Formula; Space group; Theory; Direct absorption edge (α = 1 μm⁻¹) [eV]; Calculated E_onset − Eg [eV]; Direct absorption edge (α = 10 μm⁻¹) [eV]; Direct absorption coefficient at 589 nm [per μm]; Ideal solar conversion efficiency of a 0.5 micron thick PV cell without phonon-assisted absorption [%]
ZnNiVO4; C2221; r²SCAN+U shifted to the HSE06 gap; 2.96; 0.02; 3.80; 0.00; 4.2
CsAg2GaF6; R-3, rhombohedral; r²SCAN shifted to the HSE06 gap; 4.85; 0.55; 7.34; 0.00; 0.0